| compound | symmetry | theory | remark | result |
|---|---|---|---|---|
| Ga$_{2}$CS | P3m1, trigonal | DFT (LDA) | - | cell volume V (4 atoms) 62.47 Å³ |
| Cs$_{2}$PbO$_{3}$ | Cmc2$_{1}$, orthorhombic | SevenNet-0 (machine-learned potential) | - | cell volume V 568.6 Å³; number of formula units Z 4 |
| dolomite CaMg(CO3)2 | R-3 | DFT-r2SCAN | - | cell volume V (hexagonal axes, Z = 3) 319.2 Å³ |
| BaPt2GeBi | P21/m | PET-OMat-S (machine-learned potential) | - | cell volume V (10 atoms) 240.7 Å³ |
| ScBiO$_{4}$ | P2/c, monoclinic | DFT-r2SCAN | - | cell volume V (12 atoms) 151.5 Å³ |
| SbSeCl | P2$_{1}$/m, monoclinic | r2SCAN+D3(BJ) | doubtful: it relaxed to a cell whose proportions differ from the given one's by over 8% | cell volume V (Z = 2) 170.4 Å³ |
| Sr$_{2}$ZnS$_{3}$ | Pnma, orthorhombic | DFT-r2SCAN | - | cell volume V 567.6 Å³; number of atoms in the cell 24; volume per atom 23.65 Å³ |
| SnCu | R$\bar{3}$m, rhombohedral | TPSS | - | cell volume V (hexagonal axes) 111.1 Å³; number of formula units Z 3; volume per atom 18.51 Å³ |
| Sr2AlGa3S4Se4 | Pm | PET-OMat-S (machine-learned potential) | - | cell volume V 366.4 Å³; number of formula units Z 1 |
| TlCu6S4 | I4/mmm | DFT-r2SCAN | - | cell volume V 366.7 Å³; number of formula units Z 2; volume per atom 16.67 Å³ |
| SnZnTe$_{2}$ | P6$_{3}$mc, hexagonal | DFT (LDA) | - | cell volume V 249.8 Å³; number of formula units Z 2 |
| HfZrGe2O8 | I-4 | SevenNet-0+D3(BJ) (machine-learned potential) | - | cell volume V 252.4 Å³; number of formula units Z 2 |
| ordered GaP$_{0.4}$As$_{0.6}$ | I$\bar{4}$m2, tetragonal | PET-OMAD-S+D3(BJ) (machine-learned potential) | - | cell volume V (20 atoms) 419.5 Å³ |
| Co$_{3}$CuAl$_{3}$ | R3m, rhombohedral | EAM (force field) | doubtful: it relaxed to a cell whose proportions differ from the given one's by over 8% | cell volume V (hexagonal axes) 282.2 Å³; number of atoms in the cell 21 |
| beta-Ti$_{3}$Au | - | HISS | - | cell volume V 130.0 Å³; number of formula units Z 2 |
| Ta2P3 | P-6m2 | mBEEF | - | cell volume V (5 atoms) 82.81 Å³ |